Calculations on nitrosyl fluoride (space group No. 19) with r²SCAN+rVV10 yield a calculated band-gap energy of 3.45 eV.
With r²SCAN+rVV10, we obtain for HgFrAs (space group No. 194) a real relative permittivity (n² − k²) at 633 nm of 8.1 and an optical dielectric constant (imaginary part, 633 nm) of 6.3.
Calculations on AgB4O6F(001) (space group No. 5) (top layer O, then BO) with r2SCAN yield a specific surface energy of 0.09 J/m^2.
With r2SCAN, we obtain for PbK2P4O12 (space group No. 82) an electric field gradient V_zz at K of -2.17 ×10²¹ V/m², a η_Q(K) of 0.12, a magnitude of e²qQ/h at the K site of 3.16 MHz, a highest-frequency K NQR line of 1.59 MHz, an electric field gradient V_zz at Pb of 0.60 ×10²¹ V/m² and a η_Q(Pb) of 0.00.
With r2SCAN, we obtain for Zn3CoZr (space group No. 11) a ⟨V_Bader⟩(Zr) of 15.2 Å^3, a ⟨V_Bader⟩(Co) of 14.2 Å^3 and a ⟨V_Bader⟩(Zn) of 15.5 Å^3.
With r2SCAN, we obtain for CuRh5Mg6 (space group No. 71) a real relative permittivity (n² − k²) at 633 nm of -8.7 and an optical dielectric constant (imaginary part, 633 nm) of 18.
With r²SCAN+D3(BJ), we obtain for Zn3MgCd2Se6 (space group No. 1) a hole effective mass m_h* harmonically averaged over directions of 0.314 m0.
With the study of a defect (r²SCAN+rVV10, against HSE06's band edges, with one trapped carrier's self-interaction removed), we obtain for an interstitial hydrogen atom in W2NCl9 (space group No. 14) a mid-gap defect formation energy in the most favourable chemical-potential limit of 0.09 eV.
Calculations on ordered Mg0.2Zn0.8O (space group No. 119) with PET-MAD-S 1.6 (machine-learned potential) yield a G_VRH of 41.63 GPa, a Hill-averaged Young's modulus of 113.7 GPa, a C11 of 220.4 GPa, a C12 of 76.94 GPa, a C13 of 128.7 GPa and a C33 of 164.0 GPa.
With r²SCAN+U, we obtain for Ca10CoCr9O38(O2) (space group C2) (remark: the magnetic order is undecided) a maximum local moment m_max of 2.61 μB, a saturation magnetisation μ_0M_s of 0.07 T and an energy of the lowest non-ferromagnetic order relative to the ferromagnetic state of -0.1 meV per magnetic atom.
With r²SCAN+rVV10, we obtain for PaHgCl2 (space group No. 166) a calculated band-gap energy of 0.00 eV.
With r²SCAN+rVV10 with HSE06 band edges, we obtain for V6C5 (0001) on a SnSe2 (0001) substrate (remark: this method failed a lab check: a barrier's change between two metals on one substrate) a φ_Bn of 0.26 eV and a φ_Bp of 1.01 eV.
With r²SCAN with HSE06 band edges, we obtain for a niobium substitutional on molybdenum in double perovskite MoMgBa2O6 a trap level E_t − E_v (0/-) of 0.87 eV and a trap depth E_c − E_t (0/-) of 2.59 eV.
Calculations on Sn3Y5Se (space group No. 193) with r2SCAN yield a C11 of 157 GPa, a C12 of 39.6 GPa, a C13 of 35.6 GPa, a C33 of 107 GPa and a C44 of 44.3 GPa.
Calculations on a neutral vacancy on the carbon sublattice (site 2 of 4) in ordered Si3.5Ge1.5C2 (space group No. 1) (supercell of 28 atoms) with PBEsol yield an electronic density of states near the Fermi level (within about 0.4 eV) of 0.174 states/eV per atom.
With PBEsol, we obtain for T′-phase lanthanum cuprate (biaxially strained by -1% in the (001) plane) an electronic density of states near the Fermi level (within about 0.2 eV) of 0.112 states/eV per atom, an E_strained − E_unstrained of 2.939 meV atom⁻¹ and a mean in-plane stress σ_∥ (positive = tensile) of -3.401 GPa.